Calculated properties

Y2WO6 in P42/mnm was studied in r²SCAN, harmonic, at constant volume, where its C_v (r2SCAN, harmonic, T = 298 K) equals 173.7 J/(mol K). Within r²SCAN, harmonic, at constant volume, Ni7PdGe8 in P-1 is found to have a C_v (r2SCAN, harmonic, T = 298 K) of 373 J/(mol K). Within r²SCAN, quasi-harmonic to first order, at constant pressure, with the electrons' part, if any, hexagonal La1 P1 Pd1 in No. 194 is found to have a constant-pressure heat capacity C_p at room temperature computed with the r2SCAN functional of 72.6 J/(mol K). orthorhombic Fe1 Ir3 Ta2 in No. 65 was studied in PBEsol+DMFT, where its coefficient of the T-linear term in the electronic heat capacity equals 8.934 mJ/(mol K²). monoclinic In5 Ti4 Zn2 in No. 10 was studied in r2SCAN, where its hull distance equals 44 meV/atom, its cohesion energy equals 3.29 eV atom⁻¹, its DOS(E_F) equals 0.31 per eV per atom, its Sommerfeld constant without mass enhancement equals 8.1 mJ/(mol K²) and its crystallographic density D_x equals 7.26 g/cm3. NaCaSiO3(OH) in P21 was studied in r2SCAN, where its heat capacity at constant volume (50 K) equals 19.2 J/(mol K), its heat capacity at constant volume (100 K) equals 56.0 J/(mol K), its heat capacity at constant volume (200 K) equals 104.0 J/(mol K), its heat capacity at constant volume (298 K) equals 129.6 J/(mol K), its heat capacity at constant volume (600 K) equals 167.2 J/(mol K) and its heat capacity at constant volume (1000 K) equals 184.0 J/(mol K). triclinic F6 Fe1 Nb1 in No. 2 was studied in r²SCAN+U, where its heat capacity at constant volume (50 K) equals 40.8 J/(mol K), its heat capacity at constant volume (100 K) equals 92.8 J/(mol K), its heat capacity at constant volume (200 K) equals 147.2 J/(mol K), its heat capacity at constant volume (298 K) equals 170.4 J/(mol K), its heat capacity at constant volume (600 K) equals 191.2 J/(mol K) and its heat capacity at constant volume (1000 K) equals 196.0 J/(mol K). orthorhombic Ca1 La1 Ni1 Rh1 in No. 38 was studied in r2SCAN, where its hull distance equals 63 meV/atom, its cohesion energy equals 4.43 eV atom⁻¹, its DOS(E_F) equals 0.26 per eV per atom, its Sommerfeld constant without mass enhancement equals 2.44 mJ/(mol K²) and its crystallographic density D_x equals 6.24 g/cm3. hexagonal Co3 Ni1 in No. 194 (-1.6% uniaxial strain along [1-100]) was studied in PBEsol+DMFT, where its coefficient of the T-linear term in the electronic heat capacity equals 81.92 mJ/(mol K²). CeNi in Cmcm was studied in r²SCAN, quasi-harmonic to first order, at constant pressure, with the electrons' part, if any, where its constant-pressure heat capacity C_p at room temperature computed with the r2SCAN functional equals 51.8 J/(mol K). orthorhombic Ba2 Cu1 O3 in No. 71 (+1% uniaxial strain along [001], other dimensions held) was studied in PBEsol+DMFT, where its coefficient of the T-linear term in the electronic heat capacity equals 2.022 mJ/(mol K²). orthorhombic La4 O4 P3 in No. 38 was studied in r2SCAN, where its hull distance equals 0.0 meV/atom, its cohesion energy equals 6.15 eV atom⁻¹, its DOS(E_F) equals 0.07 per eV per atom, its Sommerfeld constant without mass enhancement equals 1.8 mJ/(mol K²) and its crystallographic density D_x equals 5.22 g/cm3. Mg4AsPN6 in Cm was studied in r2SCAN, where its coefficient of linear expansion at room temperature averaged over the three principal axes equals 4.108 ×10⁻⁶ K⁻¹, its mode-averaged Grüneisen parameter at room temperature equals 0.775, its heat capacity C_p at room temperature equals 197.3 J/(mol K) and its 298.15 K entropy equals 155.5 J/(mol K). triclinic Au2 Co2 La5 in No. 2 was studied in r2SCAN, where its hull distance equals 93 meV/atom, its cohesion energy equals 4.34 eV atom⁻¹, its DOS(E_F) equals 0.76 per eV per atom, its Sommerfeld constant without mass enhancement equals 16.11 mJ/(mol K²), its crystallographic density D_x equals 8.40 g/cm3 and its formation enthalpy with spin-orbit coupling equals -0.361 eV atom⁻¹. D019 WCo3 in P63/mmc (-3% uniaxial strain along [0001], other dimensions held) was studied in PBEsol+DMFT, where its coefficient of the T-linear term in the electronic heat capacity equals 15.524 mJ/(mol K²). Within r2SCAN, tetragonal Rh8 Sc1 in No. 139 is found to have a hull distance of 99 meV/atom, a cohesion energy of 5.51 eV atom⁻¹, a DOS(E_F) of 1.26 per eV per atom, a Sommerfeld constant without mass enhancement of 26.64 mJ/(mol K²) and a crystallographic density D_x of 11.24 g/cm3. hexagonal Ca2 Sn3 Zn1 in No. 194 was studied in r2SCAN, where its hull distance equals 32 meV/atom, its cohesion energy equals 3.11 eV atom⁻¹, its DOS(E_F) equals 0.10 per eV per atom, its Sommerfeld constant without mass enhancement equals 1.44 mJ/(mol K²), its crystallographic density D_x equals 5.03 g/cm3 and its formation enthalpy with spin-orbit coupling equals -0.539 eV atom⁻¹. RhGe13Si17P in Pm was studied in r2SCAN, where its hull distance equals 59 meV/atom, its cohesion energy equals 4.34 eV atom⁻¹, its DOS(E_F) equals 0.05 per eV per atom, its Sommerfeld constant without mass enhancement equals 3.5 mJ/(mol K²) and its crystallographic density D_x equals 3.86 g/cm3. tetragonal Ir9 Rh1 W2 in No. 123 was studied in r2SCAN, where its hull distance equals 24 meV/atom, its cohesion energy equals 7.35 eV atom⁻¹, its DOS(E_F) equals 0.72 per eV per atom, its Sommerfeld constant without mass enhancement equals 20.4 mJ/(mol K²), its crystallographic density D_x equals 21.19 g/cm3 and its formation enthalpy with spin-orbit coupling equals -0.226 eV atom⁻¹. Within PBEsol+DMFT, hexagonal Ga1 Hf4 N2 Ni1 in No. 187 is found to have a coefficient of the T-linear term in the electronic heat capacity of 12.832 mJ/(mol K²). Within r²SCAN+rVV10, monoclinic Al2 Ba3 S6 in No. 15 is found to have a heat capacity at constant volume (50 K) of 81 J/(mol K), a heat capacity at constant volume (100 K) of 156 J/(mol K), a heat capacity at constant volume (200 K) of 222 J/(mol K), a heat capacity at constant volume (298 K) of 246 J/(mol K), a heat capacity at constant volume (600 K) of 267 J/(mol K) and a heat capacity at constant volume (1000 K) of 272 J/(mol K). Ba4AgSb3O12 in Im-3m was studied in r2SCAN, where its heat capacity at constant volume (50 K) equals 110 J/(mol K), its heat capacity at constant volume (100 K) equals 234 J/(mol K), its heat capacity at constant volume (200 K) equals 360 J/(mol K), its heat capacity at constant volume (298 K) equals 416 J/(mol K), its heat capacity at constant volume (600 K) equals 474 J/(mol K) and its heat capacity at constant volume (1000 K) equals 490 J/(mol K). Within r2SCAN, cubic Ru1 Tc1 Zr2 in No. 225 is found to have a hull distance of 0.0 meV/atom, a cohesion energy of 6.58 eV atom⁻¹, a DOS(E_F) of 0.41 per eV per atom, a Sommerfeld constant without mass enhancement of 3.88 mJ/(mol K²) and a crystallographic density D_x of 9.10 g/cm3. orthorhombic B3 Co1 Mn1 in No. 63 was studied in PBEsol, harmonic, at constant volume, where its harmonic lattice specific heat at 298 K computed with the PBEsol functional equals 83.5 J/(mol K). Within r2SCAN, rhombohedral As1 Sc2 Te1 in No. 160 is found to have a hull distance of 82 meV/atom, a cohesion energy of 4.76 eV atom⁻¹, a DOS(E_F) of 0.58 per eV per atom, a Sommerfeld constant without mass enhancement of 5.48 mJ/(mol K²), a crystallographic density D_x of 5.28 g/cm3 and a formation enthalpy with spin-orbit coupling of -1.462 eV atom⁻¹. Within r2SCAN, tetragonal Ag2 Eu3 in No. 127 is found to have a hull distance of 2 meV/atom, a cohesion energy of 2.71 eV atom⁻¹, a DOS(E_F) of 0.84 per eV per atom, a Sommerfeld constant without mass enhancement of 9.85 mJ/(mol K²) and a crystallographic density D_x of 7.26 g/cm3. Within r2SCAN, orthorhombic Au1 Ir1 La3 in No. 62 is found to have a hull distance of 8 meV/atom, a cohesion energy of 5.24 eV atom⁻¹, a DOS(E_F) of 0.97 per eV per atom, a Sommerfeld constant without mass enhancement of 11.45 mJ/(mol K²), a crystallographic density D_x of 9.02 g/cm3 and a formation enthalpy with spin-orbit coupling of -0.768 eV atom⁻¹. cubic Nb1 W1 in No. 227 (-2% uniaxial strain along [001]) was studied in PBEsol+DMFT, where its coefficient of the T-linear term in the electronic heat capacity equals 3.148 mJ/(mol K²). cubic N1 V3 Zn2 in No. 213 was studied in r2SCAN, where its heat capacity at constant volume (50 K) equals 13.2 J/(mol K), its heat capacity at constant volume (100 K) equals 56.4 J/(mol K), its heat capacity at constant volume (200 K) equals 105.6 J/(mol K), its heat capacity at constant volume (298 K) equals 125.4 J/(mol K), its heat capacity at constant volume (600 K) equals 142.8 J/(mol K) and its heat capacity at constant volume (1000 K) equals 147.0 J/(mol K). Within PBEsol+DMFT, monoclinic Co4 Cu1 Ni1 Pt4 in No. 8 (at 6 GPa) is found to have a coefficient of the T-linear term in the electronic heat capacity of 172.9 mJ/(mol K²). Within r2SCAN, HfV2Ni9 in P4/mmm is found to have a hull distance of 70 meV/atom, a cohesion energy of 5.04 eV atom⁻¹, a DOS(E_F) of 0.77 per eV per atom, a Sommerfeld constant without mass enhancement of 21.8 mJ/(mol K²), a crystallographic density D_x of 9.69 g/cm3 and a formation enthalpy with spin-orbit coupling of -0.247 eV atom⁻¹. Within r2SCAN, orthorhombic Gd2 O4 Sr1 in No. 62 is found to have a heat capacity at constant volume (50 K) of 32.2 J/(mol K), a heat capacity at constant volume (100 K) of 77.0 J/(mol K), a heat capacity at constant volume (200 K) of 128.1 J/(mol K), a heat capacity at constant volume (298 K) of 149.8 J/(mol K), a heat capacity at constant volume (600 K) of 167.3 J/(mol K) and a heat capacity at constant volume (1000 K) of 172.2 J/(mol K).